Computed values

r²SCAN+rVV10 run on Y2SiO5(001) covered by Os(0001) finished: interface distance d_int = 2.23 Å
r²SCAN+rVV10 run on baddeleyite-type ZrO2(−111) covered by Rh(001) finished: interface distance d_int = 1.52 Å
r²SCAN+rVV10 run on zinc blende-type BN(110) covered by Ir(001) finished: interface distance d_int = 1.87 Å
r²SCAN+rVV10 run on Ni(001) on La2SiO5(100) (X1 oxyorthosilicate structure) finished: interface distance d_int = 2.08 Å
r²SCAN+rVV10 run on Ta2O5(111) covered by Pd(001) finished: interface distance d_int = 1.69 Å
r²SCAN+rVV10 run on IrO2(110) covered by Co(0001) finished: interface distance d_int = 1.29 Å
r²SCAN+rVV10 run on MgSiN2(010) covered by Ag(001) finished: interface distance d_int = 2.09 Å
r²SCAN+rVV10 run on LaInO3(001) covered by TiN(001) finished: interface distance d_int = 1.98 Å
r²SCAN+rVV10 run on SrMoO3(110) covered by Ca(111) finished: interface distance d_int = 1.16 Å
r²SCAN+rVV10 run on ZrSiO4(100) covered by NiAl(110) finished: interface distance d_int = 1.88 Å
r²SCAN+rVV10 run on TiC(110) covered by Bi(0001) finished: interface distance d_int = 1.89 Å
r²SCAN+rVV10 run on Pd(001) on ZnO(10−10) (wurtzite structure) finished: interface distance d_int = 1.91 Å
r²SCAN+rVV10 run on MgO(001) covered by Ba(110) finished: interface distance d_int = 3.32 Å
r²SCAN+rVV10 run on polar orthorhombic hafnia-type HfO2(210) covered by K(110) finished: interface distance d_int = 1.65 Å
r²SCAN+rVV10 run on SnO(001) covered by Tl(0001) finished: interface distance d_int = 3.23 Å
r²SCAN+rVV10 run on La-ended La2SiO5(010) covered by CuAu(101) finished: interface distance d_int = 2.38 Å
r²SCAN+rVV10 run on La2SiO5(−101) covered by Cd(0001) finished: interface distance d_int = 2.51 Å
r²SCAN+rVV10 run on CaO(001) covered by Pt(001) finished: interface distance d_int = 2.44 Å
r²SCAN+rVV10 run on Li-ended LiAlO2(101) covered by Ta(110) finished: interface distance d_int = 1.95 Å
r²SCAN+rVV10 run on ZrSiO4(100) covered by Rh(001) finished: interface distance d_int = 1.90 Å